Simulation summary

We ran BEEF-vdW on a neutral mercury vacancy in Hg$_2$NiO$_6$Te in #148 (40-atom supercell, referenced to the pure elements) (remark: not the ground state; doubtful: it includes the strain energy of another functional's geometry) and found that its formation energy is 1.77 eV.
We ran r2SCAN on a neutral Cr-on-P antisite (site 1 of 3) in La2CrIr3P4 in P-4m2 (30-atom cell, from the pure elements) (remark: not the ground state) and found that its formation energy is 2.13 eV.